Simulation summary

r2SCAN run on Au6Pd5Ca in #65 finished: states at the Fermi level = 0.35 per eV per atom
r2SCAN run on CaMg2Zn6 in P6/mmm finished: absorption of a small sphere in water (400 to 700 nm) = 12 μm²/μm³, absorption of a small sphere in water (700 to 1350 nm) = 1.9 μm²/μm³